Computed values

the interface between a-Al₀.₆Mg₀.₄O₁.₃ and GaN was studied in r2SCAN with hybrid band edges (remark: a learned potential made the glass), where its hole injection barrier equals 1.92 eV.